Calculated properties

Ca4PNBr2 (P2/m) / PBEsol / volume of the unit cell (8 atoms) 184.1 Å³ / volume per atom 23.01 Å³
N3 Ti1 V1 Zr1 (P312) / HSE06 / volume of the unit cell 125.7 Å³ / number of formula units Z 2